At the r2SCAN+SOC level, Rb4CaCl6 (R-3c) shows a r2SCAN band gap with spin-orbit coupling of 5.76 eV.